Computed values

## C-terminated W2C(110)/Ca(111) interface
r²SCAN+rVV10 results
work of separation: 2.72 J m⁻²
work of adhesion (capped at twice the metal surface energy): 1.12 J m⁻²
wetting angle: 0 °
interfacial distance: 1.70 Å

## hexagonal BN(0001) deposited on TiSi2-type RuAl2(111)
r²SCAN+rVV10 results
work of separation: 0.36 J m⁻²
shortest nearest-neighbour distance across the interface: 2.97 Å
dipole potential step across the interface: -0.92 eV

## rhombohedral Ca2AsI(0001) deposited on hexagonal Na3As(0001)
r²SCAN+rVV10 results
work of separation: 0.181 J m⁻²
shortest nearest-neighbour distance across the interface: 3.22 Å
dipole potential step across the interface: 0.494 eV

## hexagonal CaAgP(10-10) deposited on orthorhombic SrZnO2(101)
r²SCAN+rVV10 results
work of separation: 1.28 J m⁻²
shortest nearest-neighbour distance across the interface: 2.23 Å
dipole potential step across the interface: -0.02 eV